DFT results

Q: What does DFT (PBEsol) give for Pt2Sn (I4/mmm, No. 139)?
A: The volume per atom is 19.0 Å³ per atom.

Task: estimate the HSE06 hybrid DFT result for Rb2Tl2Te3 (C2/m).
Answer: calculated energy band gap 0.16 eV

Task: estimate the r2SCAN meta-GGA result for MgPd2Si2 (Fmmm, No. 69).
Answer: formation energy from the elements -0.49 eV per atom

Q: What does r2SCAN meta-GGA give for MnNiPt6 (P4/mmm, No. 123)?
A: The plasma frequency is 4.49 eV, the root-mean-square Fermi velocity is 3.55 ×10⁵ m/s, the ρ_0 × λ is 9.59 ×10⁻¹⁶ Ω m², the lowest plasma frequency ω_p is 4.23 eV, the maximum plasma frequency is 4.61 eV and the resistivity–mean free path product along the best axis is 9.19 ×10⁻¹⁶ Ω m².

Q: What does HSE06 hybrid DFT give for Y2BiFeO7 (Imma)?
A: The magnitude of the largest Fe magnetic moment within atomic spheres is 4.04 μB.

Q: What does r2SCAN meta-GGA give for the (10-11) surface of BaCd2P2 (P-3m1)?
A: The surface ionization potential (IP) is 3.75 eV.

Q: What does r2SCAN meta-GGA give for K2Na2CeO4 (C2/m, No. 12) (at 300 kelvin)?
A: The phonon thermal conductivity along the a axis is 3.0 W/m-K, the κ_lat (b axis) is 5.5 W/m-K and the lattice thermal conductivity along [001] is 3.5 W/m-K.

Q: What does r2SCAN meta-GGA give for the (010) surface of KCuUS3 (Cmcm) (ending in K over 2 S)?
A: The surface energy per unit area is 0.33 J/m2.